r2SCAN+rVV10 fit to orders, Monte Carlo run on Cr2Se2S [Pna2_1] finished: Curie temperature by the fit to orders = 378 K